FrMo3O8 (P-3m1) by r2SCAN+U shifted to the HSE06 gap => calculated E_onset − E_g 0.18 eV, optical absorption edge at 10 μm⁻¹ (direct transitions only) 2.68 eV, optical absorption coefficient for vertical transitions at a wavelength of 589 nm 0.00 per μm, ideal solar cell efficiency for a 0.5 μm thick absorber with direct absorption only 12.5 %
LaPa3N6 (P2_1/m) by r2SCAN shifted to the HSE06 gap => calculated E_onset − E_g 0.40 eV, optical absorption edge at 10 μm⁻¹ (direct transitions only) 2.97 eV, optical absorption coefficient for vertical transitions at a wavelength of 589 nm 0.30 per μm, ideal solar cell efficiency for a 0.5 μm thick absorber with direct absorption only 13.6 %
C6H4ClCu2N5 (Cc) by r2SCAN+rVV10 shifted to the HSE06 gap => calculated E_onset − E_g 0.13 eV, optical absorption edge at 10 μm⁻¹ (direct transitions only) 3.40 eV, optical absorption coefficient for vertical transitions at a wavelength of 589 nm 0.00 per μm, ideal solar cell efficiency for a 0.5 μm thick absorber with direct absorption only 10.5 %
Sr2CrMoO6 (P2_1/c) by r2SCAN+U shifted to the HSE06 gap => calculated E_onset − E_g 0.69 eV, optical absorption edge at 10 μm⁻¹ (direct transitions only) 1.63 eV, optical absorption coefficient for vertical transitions at a wavelength of 589 nm 3.3 per μm, ideal solar cell efficiency for a 0.5 μm thick absorber with direct absorption only 14.2 %
Fe8SiO12 (P2_1/m) by r2SCAN+U shifted to the HSE06 gap => calculated E_onset − E_g 0.00 eV, optical absorption edge at 10 μm⁻¹ (direct transitions only) 1.46 eV, ideal solar cell efficiency for a 0.5 μm thick absorber with direct absorption only 31.9 %
Ge2As2Se5 (P-3m1) by r2SCAN+rVV10 shifted to the HSE06 gap => calculated E_onset − E_g 0.01 eV, optical absorption edge at 10 μm⁻¹ (direct transitions only) 0.87 eV, optical absorption coefficient for vertical transitions at a wavelength of 589 nm 100 per μm, ideal solar cell efficiency for a 0.5 μm thick absorber with direct absorption only 24.4 %
CuAsSe2 (Pna2_1) by r2SCAN shifted to the HSE06 gap => calculated E_onset − E_g 0.14 eV, optical absorption edge at 10 μm⁻¹ (direct transitions only) 1.22 eV, optical absorption coefficient for vertical transitions at a wavelength of 589 nm 46 per μm, ideal solar cell efficiency for a 0.5 μm thick absorber with direct absorption only 18.0 %
Rb2TcIBr5 (I4mm) by r2SCAN+rVV10 shifted to the HSE06 gap => calculated E_onset − E_g 0.22 eV, optical absorption edge at 10 μm⁻¹ (direct transitions only) 2.71 eV, optical absorption coefficient for vertical transitions at a wavelength of 589 nm 0.00 per μm, ideal solar cell efficiency for a 0.5 μm thick absorber with direct absorption only 11.1 %
Cu2AuPS4 (I-42m) by r2SCAN shifted to the HSE06 gap => calculated E_onset − E_g 0.16 eV, optical absorption edge at 10 μm⁻¹ (direct transitions only) 2.65 eV, optical absorption coefficient for vertical transitions at a wavelength of 589 nm 2.0 per μm, ideal solar cell efficiency for a 0.5 μm thick absorber with direct absorption only 20.5 %
wurtzite-stannite Cu2HgSiS4 by r2SCAN shifted to the HSE06 gap => calculated E_onset − E_g 0.10 eV, optical absorption edge at 10 μm⁻¹ (direct transitions only) 2.78 eV, optical absorption coefficient for vertical transitions at a wavelength of 589 nm 3.8 per μm, ideal solar cell efficiency for a 0.5 μm thick absorber with direct absorption only 26.6 %
NaTl2TiBr6 (P-1) by r2SCAN+U+rVV10 shifted to the HSE06 gap => calculated E_onset − E_g 0.33 eV, optical absorption edge at 10 μm⁻¹ (direct transitions only) 3.88 eV, optical absorption coefficient for vertical transitions at a wavelength of 589 nm 0.00 per μm, ideal solar cell efficiency for a 0.5 μm thick absorber with direct absorption only 3.0 %
Ni5O6 (C2/m) by r2SCAN+U shifted to the HSE06 gap => calculated E_onset − E_g 0.34 eV, optical absorption edge at 10 μm⁻¹ (direct transitions only) 2.08 eV, optical absorption coefficient for vertical transitions at a wavelength of 589 nm 12 per μm, ideal solar cell efficiency for a 0.5 μm thick absorber with direct absorption only 18.8 %
Se3S2 (Cc) by r2SCAN+rVV10 shifted to the HSE06 gap => calculated E_onset − E_g 0.16 eV, optical absorption edge at 10 μm⁻¹ (direct transitions only) 2.63 eV, optical absorption coefficient for vertical transitions at a wavelength of 589 nm 0.00 per μm, ideal solar cell efficiency for a 0.5 μm thick absorber with direct absorption only 10.4 %
Na2CaPbCl8 (P2/m) by r2SCAN+rVV10 shifted to the HSE06 gap => calculated E_onset − E_g 0.09 eV, optical absorption edge at 10 μm⁻¹ (direct transitions only) 2.46 eV, optical absorption coefficient for vertical transitions at a wavelength of 589 nm 9.8 per μm, ideal solar cell efficiency for a 0.5 μm thick absorber with direct absorption only 23.6 %
CuScS2 (Pnma) by r2SCAN shifted to the HSE06 gap => calculated E_onset − E_g 0.36 eV, optical absorption edge at 10 μm⁻¹ (direct transitions only) 2.75 eV, optical absorption coefficient for vertical transitions at a wavelength of 589 nm 0.00 per μm, ideal solar cell efficiency for a 0.5 μm thick absorber with direct absorption only 9.9 %
HgS (Pmn2_1) by r2SCAN+rVV10 shifted to the HSE06 gap => calculated E_onset − E_g 0.21 eV, optical absorption edge at 10 μm⁻¹ (direct transitions only) 2.46 eV, optical absorption coefficient for vertical transitions at a wavelength of 589 nm 4.8 per μm, ideal solar cell efficiency for a 0.5 μm thick absorber with direct absorption only 25.6 %